[DFT-HSE06] BaMnTeO6 (space group P312) (remark: without scattering by spins): lattice thermal conductivity κa at 300 K (Boltzmann transport, HSE06 hybrid functional) = 10.09 W/(m K), HSE06 phonon thermal conductivity in the b direction at 300 K from Boltzmann transport theory = 10.09 W/(m K), HSE06 κph(300 K) along the crystallographic c axis from the Peierls–Boltzmann equation = 4.42 W/(m K), κL,avg (300 K, isotopically pure, BTE, HSE06) = 8.30 W/(m K), largest eigenvalue of the κl tensor at 300 K (HSE06 + BTE) = 10.09 W/(m K)